Na2O (Pn-3m) by vdW-DF-C09 => unit cell volume (Z = 2) 126.4 Å³, volume per atom 21.07 Å³
FeNa2O3 (C2/m) by r2SCAN => unit cell volume 253.7 Å³, number of atoms in the cell 24, volume per atom 10.57 Å³
Hg3S2Se (Imm2) by PBEsol => conventional cell volume (12 atoms) 317.6 Å³
Bi3CuPr5 (P63/mcm) by r2SCAN+rVV10 => unit-cell volume 532.1 Å³, number of formula units Z 2
C28H32N2Si2 (P-1) by r2SCAN+rVV10 => volume of the unit cell 622.1 Å³, number of formula units Z 1, volume per atom 9.720 Å³
Hf3O8Zr (P-43m) by LDA => unit-cell volume 126.4 Å³, number of formula units Z 1, volume per atom 10.53 Å³
Al3GaIn4O12 (P-1) by HSE06 => conventional cell volume (20 atoms) 198.5 Å³
BaF6Ir (R-3) by r2SCAN => unit cell volume (hexagonal axes, Z = 3) 343.4 Å³
BiMoO4Br (C2/m) by r2SCAN => volume of the unit cell 542.6 Å³, number of formula units Z 4
AlIrMn (P4/mmm) by r2SCAN => unit cell volume 166.8 Å³, number of atoms in the cell 12
GeS2Sr (R-3m) by PET-OMat-S (machine-learned potential) => unit cell volume (hexagonal axes) 290.8 Å³, number of atoms in the cell 12, volume per atom 24.23 Å³
NbSi4Ti (P21/m) by SevenNet-0 (machine-learned potential) => unit cell volume (12 atoms) 177.1 Å³